Calculated properties

We ran HSE06 on C$_{8}$H$_{18}$N$_{3}$S$_{3}$V (P2$_{1}$) and found that its calculated energy band gap is 3.17 eV.

We ran r2SCAN+rVV10 on Rb$_{2}$MgSnCl$_{6}$ (Fm-3m) and found that its ΔE$_{f}$ is -1.95 eV per atom.

We ran r²SCAN on the (10-1) surface of Sr2GdRuO6 (P21/c) (ending in O over O and O) and found that its outward relaxation of surface O atoms relative to the slab center is -0.34 Å.

When Rb$_{3}$BiAs$_{6}$Se$_{12}$ (P-3) is calculated with r2SCAN+rVV10, the CBM effective mass is 0.37 m₀.

We ran r²SCAN on PaCu4Si3 (P4/mmm) and found that its occupation n_3p per Si atom is 3.1 and its mean energy of the filled silicon 3p states measured from the Fermi level is -3.78 eV.

When the (11-20) face of Hg$_{2}$ZnSe$_{3}$ (P3m1) (8.4 Å thick) is calculated with PBEsol+D3(BJ) (remark: doubtful: it includes the strain energy of another functional's geometry), the surface energy γ is 0.49 J m⁻².

We ran r2SCAN+rVV10 on SnTeSe (Pnma) and found that its nearest-neighbour Sn–Se distance is 2.74 Å and its shortest Te–Te bond length is 2.94 Å.

We ran r2SCAN with HSE06 band edges on a fluorine substitutional on oxygen in wollastonite (CaSiO$_{3}$) (P-1) (2i site at (0.24, 0.63, 0.52), under the growth conditions most favorable for the defect) and found that its charge-state +1 formation energy (E$_{F}$ at the VB maximum) is -2.88 eV, its charge-state 0 formation energy (E$_{F}$ at the VB maximum) is 2.52 eV and its charge-state -1 formation energy (E$_{F}$ at the VB maximum) is 6.83 eV.

We ran r2SCAN+rVV10 on PbSiTe$_{2}$ (Pm) and found that its phonon thermal conductivity κ$_{ph}$ in the direction where it is highest, from the Boltzmann equation with r2SCAN at 300 K is 2.19 W m-1 K-1.

When RbAu(SO4)2 (P-1) (at 300 K) is calculated with r²SCAN, the κ$_{L}$ ∥ b (within one 100 nm grain) is 0.60 W m-1 K-1 and the intragranular κ$_{lat}$ along the c axis (grain size 100 nm) is 0.80 W m-1 K-1.

When Ti3MnC2As2 (P3m1) is calculated with r²SCAN, the slope of ln(magnetic moment) vs. ln(volume) is 1.86 and the bulk modulus under hydrostatic loading is 168 GPa.

We ran r²SCAN on In$_{3}$BP$_{4}$ (R3m) (remark: doubtful: the gap is so narrow that the bands may be crossed or inverted) and found that its calculated energy band gap is 0.04 eV.